{"compound": "Ag5In2O6", "space_group": "P-31m", "method": "r2SCAN meta-GGA", "cell volume (Z = 1) [Å³]": 183.8}
{"compound": "ZnMgO₂", "space_group": "P4/mmm", "method": "PET-OMat-S (machine-learned potential)", "cell volume (4 atoms) [Å³]": 39.77}
{"compound": "phenacite-type Ge₃N₄", "method": "MACE-MPA-0 (machine-learned potential)", "cell volume (14 atoms) [Å³]": 177.3}
{"compound": "KVS2", "space_group": "R3m", "method": "DFT (PBEsol)", "cell volume (hexagonal axes) [Å³]": 238.6, "number of atoms in the cell": 12, "volume per atom [Å³]": 19.88}
{"compound": "K₂SeO₄", "space_group": "I4/mmm", "method": "HSE06 hybrid DFT", "cell volume [Å³]": 189.4, "number of formula units Z": 2}
{"compound": "Cd₃S₂Se", "space_group": "Imm2", "method": "revPBE+D3", "cell volume [Å³]": 315.8, "number of formula units Z": 2}
{"compound": "SnMg₂SiAs₄", "space_group": "I4̄", "method": "DFT (PBEsol)", "cell volume [Å³]": 405.9, "number of atoms in the cell": 16}
{"compound": "TiSiO4", "space_group": "C2221", "method": "SevenNet-0+D3(BJ) (machine-learned potential)", "cell volume (24 atoms) [Å³]": 497.8}
{"compound": "Zn₂CdMgSe₄", "space_group": "Amm2", "method": "DFT-LDA", "cell volume [Å³]": 390.1, "number of formula units Z": 2}
{"compound": "Lu2TeS", "space_group": "R3m", "method": "optB88-vdW", "cell volume (hexagonal axes, 12 atoms) [Å³]": 278.2, "volume per atom [Å³]": 23.18}
{"compound": "CuRb₃I₂", "space_group": "Immm", "method": "r2SCAN meta-GGA", "cell volume (Z = 2) [Å³]": 586.1, "volume per atom [Å³]": 48.84}
{"compound": "Mg₃SeS₂", "space_group": "Cmcm", "method": "r2SCAN+rVV10", "cell volume (24 atoms) [Å³]": 443.5}
{"compound": "ZrNbN2", "space_group": "R-3m", "method": "r2SCAN meta-GGA", "cell volume (hexagonal axes, 12 atoms) [Å³]": 136.3}
{"compound": "NiCoFe₄", "space_group": "P2/m", "method": "DFT (PBEsol)", "cell volume [Å³]": 66.48, "number of formula units Z": 1}
{"compound": "SnGe₅C₂", "space_group": "Cmm2", "method": "OFR2", "cell volume [Å³]": 287.4, "number of atoms in the cell": 16}
{"compound": "InZnTiHf", "space_group": "P4mm", "method": "r2SCAN meta-GGA", "cell volume [Å³]": 73.27, "number of formula units Z": 1, "volume per atom [Å³]": 18.32}